Simulation summary

At the r²SCAN+rVV10 level, Na2La2SnSe5 in C2/m shows a mass density of 5.00 g/cm³.

According to r²SCAN+rVV10, ThIrCl in P4/nmm has a mass density of 11.05 g/cm³, a crystal binding energy relative to isolated atoms of 6.58 eV per atom and a N(E<sub>F</sub>) of 0.469 per eV per atom.

According to r²SCAN+U+rVV10, MgCoWCl<sub>7</sub> in P2/c, monoclinic has a mass density of 3.25 g/cm³ and a ΔE vs. competing phases of 39 meV/atom.

At the r²SCAN level, LaIrSb in Pnma, orthorhombic shows a mass density of 10.73 g/cm³, a ΔE vs. competing phases of 42 meV/atom, a crystal binding energy relative to isolated atoms of 5.52 eV per atom and a N(E<sub>F</sub>) of 0.57 per eV per atom.

At the r²SCAN level, MgPtHg<sub>8</sub> in P4/mmm, tetragonal (no spin) shows a mass density of 13.36 g/cm³, a crystal binding energy relative to isolated atoms of 1.08 eV per atom and a N(E<sub>F</sub>) of 0.332 per eV per atom.

At the r²SCAN level, VP<sub>2</sub>O<sub>7</sub> in P2<sub>1</sub>, monoclinic shows a mass density of 2.97 g/cm³, a ΔE vs. competing phases of -6 meV/atom and a crystal binding energy relative to isolated atoms of 5.56 eV per atom.

According to r²SCAN, SiHS in P2<sub>1</sub>/c, monoclinic has a mass density of 1.78 g/cm³, a ΔE vs. competing phases of 28 meV/atom and a crystal binding energy relative to isolated atoms of 3.69 eV per atom.

According to r²SCAN, KCo<sub>4</sub>O<sub>8</sub> in P6<sub>3</sub>/mmc, hexagonal has a mass density of 3.86 g/cm³, a ΔE vs. competing phases of 62 meV/atom, a crystal binding energy relative to isolated atoms of 4.57 eV per atom and a N(E<sub>F</sub>) of 0.31 per eV per atom.

According to r²SCAN, IrPdCu<sub>6</sub> in Fm-3m, cubic has a mass density of 11.47 g/cm³, a crystal binding energy relative to isolated atoms of 4.32 eV per atom and a N(E<sub>F</sub>) of 0.633 per eV per atom.

According to r²SCAN+U, K<sub>2</sub>MnPdF<sub>6</sub> in P4/m, tetragonal has a mass density of 3.94 g/cm³ and a ΔE vs. competing phases of 51 meV/atom.

According to r²SCAN, RbNbOCl<sub>4</sub> in P4, tetragonal has a mass density of 2.88 g/cm³, a ΔE vs. competing phases of 14 meV/atom and a crystal binding energy relative to isolated atoms of 4.22 eV per atom.

According to r²SCAN+rVV10, KAgBr<sub>4</sub> in I4/mcm, tetragonal has a mass density of 4.02 g/cm³, a ΔE vs. competing phases of 91 meV/atom and a crystal binding energy relative to isolated atoms of 2.42 eV per atom.

At the r²SCAN level, Zr<sub>6</sub>Rh<sub>2</sub>Pt in I422, tetragonal shows a mass density of 8.76 g/cm³, a ΔE vs. competing phases of -1 meV/atom, a crystal binding energy relative to isolated atoms of 6.30 eV per atom and a N(E<sub>F</sub>) of 1.27 per eV per atom.

According to GGA-PBEsol, BaCu<sub>2</sub>P<sub>2</sub> in I4/mmm, tetragonal has a mass density of 5.88 g/cm³ and a N(E<sub>F</sub>) of 0.49 per eV per atom.

According to r²SCAN, ZrCuB in Pmmm, orthorhombic has a mass density of 7.03 g/cm³, a crystal binding energy relative to isolated atoms of 5.78 eV per atom and a N(E<sub>F</sub>) of 0.495 per eV per atom.

At the r²SCAN level, La<sub>2</sub>CuTiO<sub>6</sub> in P2<sub>1</sub>/c, monoclinic shows a mass density of 6.54 g/cm³, a ΔE vs. competing phases of 26 meV/atom and a crystal binding energy relative to isolated atoms of 6.42 eV per atom.

According to GGA-PBEsol, hcp Mg has a mass density of 1.794 g/cm³, an average nearest-neighbour interatomic distance of 3.149 angstrom, a length of lattice vector a of 3.189 angstrom, a unit-cell parameter c of 5.109 angstrom and a mean bond length between the Mg site and its 12 nearest neighbours of 3.169 angstrom. Experimentally, it has a density of 1.74 g/cm³ (cast) and a = 3.21 Å (hex).

At the r²SCAN+rVV10 level, MoSi<sub>3</sub>N<sub>4</sub>F<sub>4</sub> in P-3, trigonal shows a mass density of 3.54 g/cm³, a ΔE vs. competing phases of 9 meV/atom and a crystal binding energy relative to isolated atoms of 5.69 eV per atom.

According to GGA-PBE, H3Si2BO4 in I41 has a mass density of 0.79 g/cm³, a ΔE vs. competing phases of 73 meV/atom and a crystal binding energy relative to isolated atoms of 5.08 eV per atom.

According to GGA-PBE, Ti<sub>3</sub>RhB<sub>4</sub> in Pmmm, orthorhombic has a mass density of 5.92 g/cm³, a crystal binding energy relative to isolated atoms of 6.80 eV per atom and a N(E<sub>F</sub>) of 0.38 per eV per atom.

According to r²SCAN, ordered BaHf<sub>0.875</sub>Ti<sub>0.125</sub>O<sub>3</sub> in P4mm, tetragonal has a mass density of 8.02 g/cm³, a ΔE vs. competing phases of 2 meV/atom and a crystal binding energy relative to isolated atoms of 6.96 eV per atom.

At the r²SCAN level, PaRuSn in C2/m, monoclinic shows a mass density of 10.77 g/cm³, a ΔE vs. competing phases of -46 meV/atom, a crystal binding energy relative to isolated atoms of 5.89 eV per atom and a N(E<sub>F</sub>) of 0.08 per eV per atom.

At the r²SCAN level, CsBrF in I4/mmm, tetragonal shows a mass density of 4.16 g/cm³, a ΔE vs. competing phases of -18 meV/atom and a crystal binding energy relative to isolated atoms of 2.93 eV per atom.

According to r²SCAN, Ba2Ca(BO3)2 in R-3m has a mass density of 4.72 g/cm³ and a crystal binding energy relative to isolated atoms of 6.33 eV per atom.

At the r²SCAN+U level, VBr<sub>3</sub> in R-3c, rhombohedral shows a mass density of 4.65 g/cm³. In experiments on VBr3 (BiI3 type, R-3), the density is 4.2 g/cm³ (298 K, pycnometer).

According to r²SCAN, Sr<sub>2</sub>PtH<sub>6</sub> in Cmce, orthorhombic has a mass density of 5.75 g/cm³, a ΔE vs. competing phases of -30 meV/atom and a crystal binding energy relative to isolated atoms of 3.26 eV per atom.

According to r²SCAN+rVV10, BaH(BH<sub>4</sub>) in F-43m, cubic has a mass density of 3.14 g/cm³ and a crystal binding energy relative to isolated atoms of 3.38 eV per atom.

At the r²SCAN level, Na<sub>5</sub>Li<sub>4</sub>Ta<sub>3</sub>S<sub>12</sub> in I-42m, tetragonal shows a mass density of 2.98 g/cm³ and a crystal binding energy relative to isolated atoms of 4.30 eV per atom.

According to r²SCAN, NiS in R3m, rhombohedral has a mass density of 5.02 g/cm³, a ΔE vs. competing phases of 144 meV/atom, a crystal binding energy relative to isolated atoms of 4.15 eV per atom and a N(E<sub>F</sub>) of 0.49 per eV per atom. In the lab, NiS (R3m) shows a density of 5.25 g/cm³ (millerite) and a cohesive energy of 4.12 eV per atom (millerite).

At the r²SCAN level, Zr<sub>6</sub>RePb<sub>2</sub> in P-62m, hexagonal shows a mass density of 9.35 g/cm³, a ΔE vs. competing phases of 21 meV/atom, a crystal binding energy relative to isolated atoms of 5.54 eV per atom and a N(E<sub>F</sub>) of 1.00 per eV per atom.

At the GGA-PBE level, H<sub>6</sub>Si<sub>2</sub>O in I4<sub>1</sub>md, tetragonal shows a mass density of 0.72 g/cm³, a ΔE vs. competing phases of 56 meV/atom and a crystal binding energy relative to isolated atoms of 3.28 eV per atom.

According to r²SCAN+rVV10, Sb<sub>2</sub>SeS<sub>2</sub> in P2<sub>1</sub>, monoclinic has a mass density of 4.49 g/cm³, a ΔE vs. competing phases of 52 meV/atom and a crystal binding energy relative to isolated atoms of 3.15 eV per atom.